Simulation summary

Within r2SCAN, As2 O7 Si1 (P2_1) is found to have a conventional cell volume (20 atoms) of 244.8 Å³.
Within PBEsol, Ba1 Bi2 Mn2 O1 (P4/mmm) is found to have a volume of the conventional unit cell (6 atoms) of 136.3 Å³ and a volume per atom of 22.71 Å³.
Within PET-OMat-S (machine-learned potential), VNb2GeSi5 (I4mm) is found to have a cell volume of 261.8 Å³ and a number of atoms in the cell of 18.
Within r2SCAN, Ag1 Se3 Sr1 Y1 (Cmcm) is found to have a conventional cell volume (24 atoms) of 618.8 Å³ and a volume per atom of 25.78 Å³.
Within LAK, Al2 O1 Ti6 (P-3m1) is found to have a conventional cell volume (Z = 1) of 139.0 Å³ and a volume per atom of 15.44 Å³.
In3 Pt2 Sc1 Ti2 (Amm2) was studied in r2SCAN, where its cell volume equals 301.0 Å³ and its number of formula units Z equals 2.
Ag1 In1 Se1 Te1 (I2_12_12_1) was studied in r2SCAN, where its unit cell volume equals 495.8 Å³, its number of atoms in the cell equals 16 and its volume per atom equals 30.99 Å³.
Within MACE-MPA-0 (machine-learned potential), ErZrCo2 (Amm2) is found to have a cell volume of 142.9 Å³ and a number of formula units Z of 2.